Simulation summary

Crystal; Symmetry; Case; Method; Remark; Result
HfZrZnGa; I-4m2, No. 119; -; HSE06; -; lowest optical phonon at the zone centre (negative if imaginary) 137.7 cm⁻¹
TiNbRu3Ag; Amm2, No. 38; -; r2SCAN; -; lowest optical phonon at the zone centre (negative if imaginary) 68.68 cm⁻¹
CaMg2H6; P4/mmm, No. 123; +1.6% (110) biaxial strain; r2SCAN; -; "lowest optical phonon at the zone centre (negative if imaginary) 129.6 cm⁻¹; mean electronic relative permittivity 3.522; long-wavelength refractive index (mean over directions) 1.877"
SrAu2MgSn; I-4m2, No. 119; -; PBEsol; -; "lowest optical phonon at the zone centre (negative if imaginary) 53.82 cm⁻¹; resistivity from phonons at 300 K (in the basal plane) 23.32 μΩ cm; resistivity from phonons at 300 K (along c) 24.73 μΩ cm; electron-phonon coupling constant λ 0.468; electrons' mean free path at 300 K 6.234 nm"
TiSiC2; Pmn21; -; PET-OMAD-S (machine-learned potential); -; lowest optical phonon at the zone centre (negative if imaginary) 169.5 cm⁻¹
Cd2ZnS2Te; I-4m2, No. 119; -; SevenNet-l3i5 (machine-learned potential); -; lowest optical phonon at the zone centre (negative if imaginary) 37.55 cm⁻¹
Cs2InScS4; P-3m1, No. 164; lattice fixed to that of Rb2InScS4; PBEsol; -; "lowest optical phonon at the zone centre (negative if imaginary) 54.60 cm⁻¹; mean electronic relative permittivity 6.239; long-wavelength refractive index (mean over directions) 2.498; birefringence (extraordinary less ordinary index) -0.172"
Mo2SSe3; P3m1, No. 156; -1.5% (0001) biaxial strain; GFN1-xTB (tight binding); doubtful: it relaxed to a cell whose proportions differ from the given one's by over 8%; lowest optical phonon at the zone centre (negative if imaginary) 18.30 cm⁻¹